First-principles data

optPBE-vdW run on Ag3Cd (space group Pm-3m) finished: cell volume (4 atoms) = 75.21 Å³
MACE-MPA-0+D3(BJ) (machine-learned potential) run on Ga4SnSb2Te (space group Fmm2) finished: cell volume (96 atoms) = 2784 Å³